Simulation summary

Crystal & Space group & Functional & Remark & Energy of formation [eV per atom] \\
\hline
ErScO3 & Pnma & HSE06 & - & -3.72 \\
RuWO5 & I4mm & LDA & doubtful & -1.66 \\
In3BiTa4O16 & P1 & HSE06 & - & -2.35 \\
Ba2Au3InAl4 & P-4m2 & r2SCAN & - & -0.58 \\